{"compound": "Al6C3TeS2", "space_group": "C2", "method": "DFT (LDA)", "remark": "doubtful: it includes the strain energy of another functional's geometry", "energy of mixing from Al2CS and Al2CTe in the P-4m2 structure [meV/atom]": 29.95}